crystal	space group	method	remark	result
Mg2 S4 Se1 Zn3	Cmc21	r2SCAN	without LO-TO splitting	top zone-centre optical mode 364 cm-1
Al1 O3 Rb3	C2/m	HSE06	-	calculated minimum vertical gap between the valence and conduction bands 4.29 eV; calculated fundamental gap including spin–orbit effects 4.29 eV